At the EAM (force field) level, Mg3Zr2 (space group R-3m, #166) shows a volume of 22.6 Å³ per atom. According to r²SCAN+rVV10, kesterite Ag2SnTe4Zn has a shear modulus of 15 GPa and a Young's modulus of 41 GPa. According to PBEsol+DMFT, Co2Mg4SrY (space group Amm2, #38) has a largest lasting moment of a d shell in the paramagnet of 0.466 μB, a largest instantaneous moment of a d shell of 1.357 μB and a mass enhancement of the quasiparticles of 1.473. At the HSE level, half-Heusler PtSnTi (temperature: 300) shows a lattice thermal conductivity along c at 300 K by the Boltzmann equation in HSE06 of 19.94 W/(m K). At the r²SCAN level, the (210) face of CoNNi (space group P4/mmm, #123) shows a surface energy of 1.39 J/m². At the MACE-MPA-0 (machine-learned potential) level, ordered Ba0.5Sr0.5NiS3 (space group P-3m1, #164) (SL with (m, n) = (2, 2)) shows a volume of 20.8 Å³ per atom. According to r²SCAN, Fe(Al) in alpha-aluminum(III) oxide (space group R-3c, #167) has a transition level above valence band (+2/+1) of 0.42 eV, a transition level above valence band (+1/0) of 1.13 eV, a transition level above valence band (0/-1) of 3.77 eV and a transition level above valence band (-1/-2) of 6.58 eV. At the r²SCAN+U level, Cr2O13P3 (space group P2_1/c, #14) shows an electrons per atom (filled shells, Cr 3d) of 3.9, a band centre from the Fermi level (filled shells, Cr 3d) of -4.31 eV, an electrons per atom (filled shells, P 3p) of 1.0, a band centre from the Fermi level (filled shells, P 3p) of -5.52 eV, an electrons per atom (filled shells, O 2p) of 4.8 and a band centre from the Fermi level (filled shells, O 2p) of -3.34 eV.